{"formula": "Ba2ZnN2", "sg": "I4/mmm", "case": "electrons", "xc": "r2SCAN + SOC", "remark": "The undoped crystal's own electrons and holes change the coefficient by 10 μV/K or more up to 10¹⁸ per cm³ at 600 K and up to 10¹⁹ at 900 K, and the second set's often at heavier doping and lower temperature too. Those values hang on the gap, and on giving electrons and holes the same relaxation time. r2SCAN usually makes a gap too narrow. HSE06 gives these bands a gap of 1.21 eV", "maximum power factor divided by relaxation time at 300 K [×10¹⁰ W/(m K² s)]": 9.9, "maximum power factor divided by relaxation time at 600 K [×10¹⁰ W/(m K² s)]": 27, "maximum power factor divided by relaxation time at 900 K [×10¹⁰ W/(m K² s)]": 47}